Within r²SCAN+SOC, the Sr-Ca-Pt-Cu compound SrCaPt3Cu (R3m) (remark: doubtful: it includes the strain energy of another functional's geometry) is found to have an energy relative to the composition-weighted average of Ca2Pt3Cu and Sr2Pt3Cu in their R-3m forms of 9.933 meV atom⁻¹.